Simulation summary

formula	symmetry	system	functional	remark	result
CaAuInAl	Amm2	-	r2SCAN meta-GGA	-	Ca 3d PDOS at E_F (states/eV/Ca atom) 0.31; Au 5d PDOS at E_F (states/eV/Au atom) 0.047; In 5s PDOS at E_F (states/eV/In atom) 0.033; In 5p PDOS at E_F (states/eV/In atom) 0.32; Al 3p PDOS at E_F (states/eV/Al atom) 0.25
Sr8Sb4OF2	I4/mmm	-	r²SCAN+rVV10	-	energy above hull (E_hull) 17 meV/atom; cohesive energy of the solid 4.22 eV/atom; D_calc 4.79 g/cm3; SOC-corrected formation energy -2.131 eV/atom
FeHf2Ga2	P4/mbm	-	r2SCAN meta-GGA	-	computed band gap 0.00 eV
Ba2Pd3Sn4Ge	P-4m2	-	r2SCAN meta-GGA	-	D_calc 7.59 g/cm3
Ga2GeSe	I-42d	-	PET-MAD-S 1.6 (machine-learned potential)	without LO-TO splitting	ω_max(Γ) 300 1/cm
PtTeS on PtSeTe	-	-	r²SCAN+rVV10 with HSE06 band edges	unreliable, as it has next to no gap	conduction band step from PtSeTe to PtTeS -1.087 eV
tetragonal Fe2B	-	P = 4 GPa	PBEsol+DMFT	-	largest persistent d-electron local moment in the paramagnet 0.991 μB; maximum short-time (τ = 0) d-shell moment 1.990 μB; quasiparticle mass enhancement 2.319
Ta3B2(110) on Au(111)	-	-	r²SCAN+rVV10	-	ideal work of separation 4.23 J m-2; shortest interfacial contact distance 2.72 angstrom; work function of Ta3B2 minus that of Au -0.247 eV
V2MnFeRu4	I4/mmm	-	PET-OMat-S (machine-learned potential)	without LO-TO splitting	ω_max(Γ) 274 1/cm
SrB12H12	P31c	temperature: 300 K	r2SCAN meta-GGA	-	cubic force at classical thermal amplitudes (% of harmonic) 15
Hf3Ni3Sb4	I-43d	-	r2SCAN meta-GGA	-	low-frequency dielectric constant 43.8
Pd12Cu6Au	R-3	-	r2SCAN meta-GGA	-	computed band gap 0.00 eV
C10H20O7	P-1	-	r²SCAN+rVV10	-	effective hole mass m_h parallel to [101] 1.6 mₑ; hole effective mass along a direction 8° from [1−10] 16 mₑ; hole effective mass along a direction 6° from [11−1] 42 mₑ
ScRhIrSi2	I-4m2	-	PBEsol+SOC	-	room-temperature resistivity 19.0 micro-ohm cm
Ga2AlAsSb2	P3m1	-	DFT (PBEsol)	-	V/N 26.8 A^3/atom
ordered Rb0.5Li0.5PrS2	Cmcm	-	r²SCAN+rVV10	4f levels left out	computed smallest direct gap 2.09 eV